First-principles data

When 3C-silicon carbide is calculated with Boltzmann equation in r²SCAN, the relative coherence contribution to the lattice thermal conductivity at room temperature (BTE, r2SCAN) is 0.66 %, the max-to-min anisotropy ratio of the phonon thermal conductivity at room temperature from r²SCAN BTE calculations is 1.00, the minimum over directions of the lattice thermal conductivity κl at room temperature from r2SCAN Boltzmann transport is 491.53 W/(m·K), the mean ratio of phonon line width to phonon frequency at room temperature (DFT-BTE, r2SCAN) is 0.13 % and the avg. lattice thermal conductivity (LTC) at room temperature with the r2SCAN meta-GGA is 491.5 W/(m·K). As measured, it has a thermal conductivity of 490 W/(m K) (β (3C), single crystal, 300 K). We ran Boltzmann equation in r²SCAN+rVV10 on orthorhombic indium gallium nitride (InGa2N3) [Cmc2_1, No. 36] and found that its relative coherence contribution to the lattice thermal conductivity at room temperature (BTE, r2SCAN) is 0.18 %, its max-to-min anisotropy ratio of the phonon thermal conductivity at room temperature from r²SCAN BTE calculations is 1.10, its minimum over directions of the lattice thermal conductivity κl at room temperature from r2SCAN Boltzmann transport is 64.16 W/(m·K), its mean ratio of phonon line width to phonon frequency at room temperature (DFT-BTE, r2SCAN) is 0.25 % and its direction-averaged lattice thermal conductivity κL at room temperature from dispersion-corrected r2SCAN is 67.9 W/(m·K). We ran Boltzmann equation in r²SCAN on BeGeAs2 [I-42d] and found that its relative coherence contribution to the lattice thermal conductivity at room temperature (BTE, r2SCAN) is 0.30 %, its max-to-min anisotropy ratio of the phonon thermal conductivity at room temperature from r²SCAN BTE calculations is 1.03, its minimum over directions of the lattice thermal conductivity κl at room temperature from r2SCAN Boltzmann transport is 45.22 W/(m·K), its mean fractional phonon linewidth ⟨Γ/ω⟩ at room temperature from r²SCAN is 0.2 % and its r2SCAN BTE lattice thermal conductivity at room temperature, averaged over x, y and z is 46.00 W/(m·K). When Y2Te3 [Fddd] is calculated with Boltzmann equation in r²SCAN+rVV10, the relative coherence contribution to the lattice thermal conductivity at room temperature (BTE, r2SCAN) is 6.12 %, the max-to-min anisotropy ratio of the phonon thermal conductivity at room temperature from r²SCAN BTE calculations is 1.13, the minimum over directions of the lattice thermal conductivity κl at room temperature from r2SCAN Boltzmann transport is 2.76 W/(m·K), the mean ratio of phonon line width to phonon frequency at room temperature (DFT-BTE, r2SCAN) is 0.98 % and the direction-averaged lattice thermal conductivity κL at room temperature from dispersion-corrected r2SCAN is 2.9 W/(m·K). When tetragonal barium copper oxide (BaCu2O2) [I4_1/amd, No. 141] is calculated with Boltzmann equation in r²SCAN, the relative coherence contribution to the lattice thermal conductivity at room temperature (BTE, r2SCAN) is 11.01 %, the lattice thermal conductivity anisotropy κ_max/κ_min at room temperature (r2SCAN) is 1.38, the r2SCAN phonon thermal conductivity κph in the direction of poorest heat conduction at room temperature is 2.27 W/(m·K), the mean fractional phonon linewidth ⟨Γ/ω⟩ at room temperature from r²SCAN is 4.1 % and the r2SCAN BTE lattice thermal conductivity at room temperature, averaged over x, y and z is 2.85 W/(m·K). When Sr6ScGa(BO3)6 [R-3] is calculated with Boltzmann equation in r²SCAN, the relative coherence contribution to the lattice thermal conductivity at room temperature (BTE, r2SCAN) is 15.53 %, the max-to-min anisotropy ratio of the phonon thermal conductivity at room temperature from r²SCAN BTE calculations is 1.34, the r2SCAN phonon thermal conductivity κph in the direction of poorest heat conduction at room temperature is 2.39 W/(m·K), the mean ratio of phonon line width to phonon frequency at room temperature (DFT-BTE, r2SCAN) is 2.16 % and the r2SCAN BTE lattice thermal conductivity at room temperature, averaged over x, y and z is 2.67 W/(m·K). We ran Boltzmann equation in r²SCAN on cubic lithium silver oxide (LiAg3O4) [P-43n, No. 218] and found that its relative coherence contribution to the lattice thermal conductivity at room temperature (BTE, r2SCAN) is 7.90 % and its mean ratio of phonon line width to phonon frequency at room temperature (DFT-BTE, r2SCAN) is 2.82 %. We ran Boltzmann equation in r²SCAN on MgAs2O6 [P-31m] and found that its relative coherence contribution to the lattice thermal conductivity at room temperature (BTE, r2SCAN) is 1.45 %, its max-to-min anisotropy ratio of the phonon thermal conductivity at room temperature from r²SCAN BTE calculations is 2.65, its minimum over directions of the lattice thermal conductivity κl at room temperature from r2SCAN Boltzmann transport is 9.37 W/(m·K), its mean ratio of phonon line width to phonon frequency at room temperature (DFT-BTE, r2SCAN) is 0.90 % and its avg. lattice thermal conductivity (LTC) at room temperature with the r2SCAN meta-GGA is 19.7 W/(m·K). When monoclinic Cd2Se3TeZn2 [C2, No. 5] is calculated with Boltzmann equation in r²SCAN, the relative coherence contribution to the lattice thermal conductivity at room temperature (BTE, r2SCAN) is 1.98 %, the max-to-min anisotropy ratio of the phonon thermal conductivity at room temperature from r²SCAN BTE calculations is 1.04, the minimum over directions of the lattice thermal conductivity κl at room temperature from r2SCAN Boltzmann transport is 5.01 W/(m·K), the mean ratio of phonon line width to phonon frequency at room temperature (DFT-BTE, r2SCAN) is 1.75 % and the avg. lattice thermal conductivity (LTC) at room temperature with the r2SCAN meta-GGA is 5.1 W/(m·K). We ran Boltzmann equation in r²SCAN on trigonal NaO6SbTe [P-31c, No. 163] and found that its relative coherence contribution to the lattice thermal conductivity at room temperature (BTE, r2SCAN) is 1.83 %, its max-to-min anisotropy ratio of the phonon thermal conductivity at room temperature from r²SCAN BTE calculations is 9.45, its minimum over directions of the lattice thermal conductivity κl at room temperature from r2SCAN Boltzmann transport is 1.88 W/(m·K), its mean fractional phonon linewidth ⟨Γ/ω⟩ at room temperature from r²SCAN is 1.3 % and its avg. lattice thermal conductivity (LTC) at room temperature with the r2SCAN meta-GGA is 12.46 W/(m·K).